At the HSE06 hybrid DFT level, Cs2Hg2UBr6 in C2/m shows a calculated band gap of 2.5 eV.

At the GGA-PBEsol level, LaYSn$_{2}$Sb$_{2}$O$_{12}$ in P31m shows a calculated band gap of 2.0 eV.

According to r2SCAN+U, Tl$_{4}$FeF$_{6}$ in P4/mnc has a calculated band gap of 1.4 eV.

At the GW (G0W0 from r2SCAN) level, Cd$_{2}$SnGeP$_{4}$ in I$\bar{4}$ shows a calculated band gap of 1.4 eV.